First-principles data

| crystal | symmetry | functional | remark | result |
|---|---|---|---|---|
| Cl₆CuKZr | P3̄1c | r2SCAN+rVV10 | - | volume of the unit cell 487.6 Å³; number of formula units Z 2 |
| PdSb₂U | P4/nmm | PBEsol | - | volume of the unit cell 174.8 Å³; number of atoms in the cell 8 |
| SnMoSSe3 | Pm | rVV10 | - | volume of the unit cell 147.1 Å³; number of formula units Z 1; volume per atom 24.51 Å³ |
| Ag₄CoNi | P4/mmm | HSE06 | doubtful | unit cell volume 96.85 Å³; number of atoms in the cell 6 |
| AgAuS₂Tl₂ | C2/c | r2SCAN | - | unit cell volume (Z = 4) 627.6 Å³ |
| O₈Si₂TiZr | I4̄ | PBEsol | doubtful: it relaxed to a cell whose proportions differ from the given one's by over 8% | unit cell volume 223.2 Å³; number of atoms in the cell 24 |
| AgCu₂Ni | P3̄m1 | MACE-MPA-0 (machine-learned potential) | - | cell volume (Z = 1) 53.61 Å³; volume per atom 13.40 Å³ |
| TlPdBr3 | Pmma | r2SCAN+rVV10 | - | unit cell volume (10 atoms) 274.6 Å³ |
| CaLa₂O₆Zr | R3 | HSE06 | - | conventional cell volume (hexagonal axes) 451.0 Å³; number of formula units Z 3; volume per atom 15.03 Å³ |
| OP₃Zr₄ | Cmmm | SOGGA | - | cell volume V (Z = 2) 260.8 Å³; volume per atom 16.30 Å³ |
| Ge₂InNaO₆ pyroxene | - | r2SCAN | - | unit cell volume (Z = 4) 498.0 Å³ |
| Ag2O3 | Fdd2 | r2SCANh | - | volume of the unit cell 496.8 Å³; number of atoms in the cell 40 |
| Cu₂GeSe₃ | Cc | vdW-DF2 | - | unit-cell volume (24 atoms) 596.8 Å³; volume per atom 24.87 Å³ |
| Cu₃Ni₂Pt | P6̄m2 | LDA | - | cell volume 69.09 Å³; number of formula units Z 1 |
| MoSe₆V₂ | P6₃/mmc | vdW-DF-cx | - | volume of the conventional unit cell (18 atoms) 352.4 Å³ |
| rock-salt CaTe | Fm-3m | r2SCAN | - | cell volume (8 atoms) 259.9 Å³ |
| GaNi₂Ta₂ | Cmmm | r2SCAN | - | unit cell volume (Z = 2) 140.8 Å³ |
| titanite-type CaSi2O5 | C2/c | r2SCANh | - | unit cell volume 319.0 Å³; number of atoms in the cell 32 |
| Ag₃CdLaSi₂ | Amm2 | SevenNet-l3i5 (machine-learned potential) | - | unit cell volume 280.5 Å³; number of atoms in the cell 14 |
| Ca₂Nb₃O₉Sr | P3̄m1 | r2SCAN | - | unit cell volume 193.7 Å³; number of atoms in the cell 15; volume per atom 12.91 Å³ |
| GeInPt | P4/nmm | r2SCAN | - | volume of the conventional unit cell 119.6 Å³; number of atoms in the cell 6 |
| C-type La₂O₃ | - | SevenNet-l3i5 (machine-learned potential) | - | volume of the conventional unit cell (80 atoms) 1483 Å³; volume per atom 18.53 Å³ |
| Cl₆K₂Ru | P3̄m1 | GAM | - | unit-cell volume 245.7 Å³; number of formula units Z 1 |
| V2Mo2O11 | P1 | r2SCANh | - | volume of the unit cell 393.0 Å³; number of formula units Z 2 |